formula, symmetry, functional, result
SrCaRh2Ge2, P4mm, PET-OMAD-S (machine-learned potential), elastic tensor component C44 35.33 GPa; Poisson's ratio (Voigt–Reuss–Hill average) 0.224
MgCl2(0001) on a MgO2H2(0001) substrate, -, r²SCAN+rVV10 with HSE06 band edges, E_v(film) - E_v(substrate) -3.43 eV; E_c(film) - E_c(substrate) -2.97 eV